First-principles data

When ZnHg4S4Te (I-4) is calculated with DFT (PBEsol), the lowest zone-center optical phonon frequency (negative if imaginary) is 26.19 cm^-1.
When C₁₂H₂AgBr₂N₄ (P1̄) is calculated with r²SCAN+SOC (remark: The undoped crystal's own electrons and holes change the coefficient by 10 μV/K or more up to 10¹⁸ per cm³ at 300 K, up to 10²⁰ at 600 K and up to 10²⁰ at 900 K, and the second set's often at heavier doping and lower temperature too. Those values hang on the gap, and on giving electrons and holes the same relaxation time. r2SCAN usually makes a gap too narrow. HSE06 gives these bands a gap of 0.55 eV), the intrinsic thermopower along the third most conductive direction at room temperature is -202 μV K⁻¹, the intrinsic thermopower along the third most conductive direction at 600 K is -78 μV K⁻¹ and the intrinsic thermopower along the third most conductive direction at 900 K is -35 μV K⁻¹.